Computed values

Tl2Ge2S5 (space group C2/c) was studied in r2SCAN+rVV10, where its elastic constant (C11) equals 34.4 GPa, its elastic constant (C12) equals 20.4 GPa, its elastic constant (C13) equals 15.4 GPa, its elastic constant (C22) equals 33.3 GPa, its elastic constant (C23) equals 12.8 GPa and its elastic constant (C33) equals 35.4 GPa.

Within r2SCAN+rVV10, C14H11BrO2S (space group P21) is found to have an elastic constant (C11) of 15.4 GPa, an elastic constant (C12) of 9.9 GPa, an elastic constant (C13) of 8.4 GPa, an elastic constant (C22) of 20.1 GPa, an elastic constant (C23) of 10.8 GPa and an elastic constant (C33) of 41.5 GPa.

UIr2Si2 (space group I4/mmm) was studied in r2SCAN, where its elastic constant (C11) equals 324 GPa, its elastic constant (C12) equals 131 GPa, its elastic constant (C13) equals 106 GPa, its elastic constant (C33) equals 350 GPa, its elastic constant (C44) equals 114 GPa and its elastic constant (C66) equals 159 GPa.

ThSb2 (space group P4/nmm) was studied in r2SCAN+rVV10, where its elastic constant (C11) equals 133 GPa, its elastic constant (C12) equals 71.5 GPa, its elastic constant (C13) equals 50.6 GPa, its elastic constant (C33) equals 116 GPa, its elastic constant (C44) equals 22.8 GPa and its elastic constant (C66) equals 73.0 GPa.